Calculated properties

MgAl$_2$S$_4$ in R-3m
functional: r2SCAN+rVV10
unit cell volume (hexagonal axes): 430.9 Å³
number of atoms in the cell: 21

MnSbO$_2$(PO$_4$) in Pbcn
functional: r2SCAN+U
unit cell volume (36 atoms): 386.6 Å³

Y$_6$NiGa$_2$ in P-62m
functional: DFT-r2SCAN
cell volume V: 232.7 Å³
number of formula units Z: 1

VMoB in Pnma
functional: DFT-r2SCAN
unit cell volume (12 atoms): 134.5 Å³
volume per atom: 11.21 Å³

AuInO2 in R-3m
functional: DFT-PBEsol
cell volume V (hexagonal axes): 176.0 Å³
number of formula units Z: 3
volume per atom: 14.67 Å³

Ni$_2$CuSn in P4/mmm
functional: DFT-r2SCAN
volume of the unit cell (4 atoms): 51.95 Å³

CdHgSTe in Pm
functional: BEEF-vdW
unit cell volume: 258.4 Å³
number of formula units Z: 2
volume per atom: 32.30 Å³

Ba6Cu2Al in Immm
functional: DFT-r2SCAN
unit-cell volume: 1491 Å³
number of atoms in the cell: 36

Cs$_3$Au$_2$I in Immm
functional: MS1
cell volume (Z = 2): 660.7 Å³

ZrRhZnIn in F-43m
functional: DFT-PBEsol
cell volume V (16 atoms): 270.2 Å³

PdNiP in P-62m
functional: r2SCAN+rVV10
unit-cell volume: 111.1 Å³
number of formula units Z: 3

HfGeTe in P4/nmm
functional: SevenNet-l3i5 (machine-learned potential)
volume of the conventional unit cell: 129.9 Å³
number of atoms in the cell: 6

Pd$_3$Bi$_2$AlI$_2$ in I-4m2
functional: PBE+D3(BJ)
unit-cell volume: 392.3 Å³
number of atoms in the cell: 16

GaAlPSb in Pmm2
functional: DFT-PBEsol
volume of the unit cell (4 atoms): 97.34 Å³
volume per atom: 24.33 Å³

α-quartz SiO$_2$
functional: non-SCC DFTB (tight binding)
unit-cell volume: 110.8 Å³
number of formula units Z: 3

ZnSe in P-3m1
functional: rev-vdW-DF2
volume of the unit cell: 94.10 Å³
number of atoms in the cell: 4